Crystal & Space group & Theory & Unit cell volume (hexagonal axes, Z = 3) [Å³] \\
\hline
Ag3Zn2 & R-3m, rhombohedral & PET-MAD-S 1.6 (machine-learned potential) & 243.5 \\